* Ag2PbTe3 in Cm: PET-MAD-S 1.6 (machine-learned potential) cell volume V 416.2 Å³, number of atoms in the cell 12
* LuCuSnS3 in P21/m: r2SCAN cell volume (12 atoms) 254.9 Å³
* In2B3AsBi4 in R3m: r2SCAN volume of the conventional unit cell (hexagonal axes) 742.8 Å³, number of atoms in the cell 30, volume per atom 24.76 Å³
* LuOF in R-3m: PBEsol unit cell volume (hexagonal axes) 222.0 Å³, number of atoms in the cell 18, volume per atom 12.33 Å³
* K2PdS3 in C2/m: PBEsol cell volume 549.1 Å³, number of atoms in the cell 24, volume per atom 22.88 Å³
* RbSbTeSe in P1: r2SCAN+rVV10 unit cell volume (8 atoms) 296.3 Å³
* Li2WO4 in I-4: r2SCAN unit-cell volume (14 atoms) 187.2 Å³
* CuPt in P4/mmm: PBE unit-cell volume 27.87 Å³, number of atoms in the cell 2, volume per atom 13.93 Å³